Formula & Space group & Case & Functional & Remark & Result \\
\hline
BaBi3 & Cmcm, orthorhombic & - & r2SCAN+rVV10 & - & unscreened plasma energy of free electrons 5.02 eV; least unscreened plasma energy over polarisations 2.71 eV; lowest plasmon 11.29 eV; plasmonic quality −ε1/ε2 at 633 nm 0.73; sunlight absorbed by an opaque piece 31 % \\
NbPdAu & Pnma, orthorhombic & - & r2SCAN & metallic, and in good metals electrons carry most of the heat & bulk over shear modulus 2.52; longitudinal sound speed 4.83 km/s; transverse sound speed 2.46 km/s; mean sound speed 2.76 km/s; Debye temperature 324 K; minimum lattice thermal conductivity 0.84 W/(m K) \\
amorphous SiO (atomic ratio Si:O = 33.3:66.7) & - & Ca substitutional on Si, averaged over sites & HSE06 & this method failed its lab check; a learned potential made the glass; HSE06 spreads holes too much in silica & transition level above valence band (0/-1) 3.24 eV; transition level below conduction band (0/-1) 4.25 eV; transition level above valence band (-1/-2) 3.65 eV; transition level below conduction band (-1/-2) 3.85 eV; transition level above valence band (0/-2) 3.45 eV; transition level below conduction band (0/-2) 4.05 eV \\
TaPt3 on 4H-SiC(000-1) & - & - & r2SCAN with HSE06 band edges & this method failed its lab check & electron barrier 1.21 eV; hole barrier 1.93 eV \\
monoclinic wolframite-type cupric tungstate & P2/c, monoclinic & neutral O-site vacancy, Wyckoff position 4g (0.25, 0.11, 0.87), O-rich limit & r2SCAN & - & unrelaxed formation energy 4.72 eV \\
TaNi13Pd2Al4 & P4/m, tetragonal & - & r2SCAN & - & magnetic moment 0.11 μB/atom \\
P4/mmm FePd(001) on P-4m2 InGaAs2(001) [zincblende (100)] & - & - & r2SCAN+rVV10 with HSE06 band edges & this method failed a lab check: a barrier's change between two metals on one substrate & electron barrier -0.285 eV; hole barrier 0.844 eV \\
InGaP2 & P-4m2, tetragonal & 4/4 SL & r2SCAN & - & mean lattice thermal conductivity at 300 K 29.36 W/(m K); lattice thermal conductivity across the c axis at 300 K 33.41 W/(m K); lattice thermal conductivity along the c axis at 300 K 21.25 W/(m K); mean lattice thermal conductivity at 300 K with a single isotope of each element 30.04 W/(m K) \\
MgCd2O3 & P-3m1 & - & r2SCAN & - & bulk modulus 152 GPa \\
CaNi3 & R-3m, rhombohedral & - & r2SCAN & - & magnetic moment 0.26 μB/atom \\
AlGeTe & R-3m & at 300 K & r2SCAN+rVV10 & - & cubic forces at classical thermal displacements percent of harmonic 16; four phonon percent of heat carrying phonons scattering 10; tunnelling percent of conductivity 0.00 \\
RuSiON5H12F7 & Pc, monoclinic & - & r2SCAN+rVV10 & - & electrons per atom (filled shells, N 2p) 3.9; band centre from the valence band top (filled shells, N 2p) -5.65 eV; electrons per atom (filled shells, H 1s) 0.4; band centre from the valence band top (filled shells, H 1s) -6.64 eV; electrons per atom (filled shells, F 2p) 5.7; band centre from the valence band top (filled shells, F 2p) -3.57 eV \\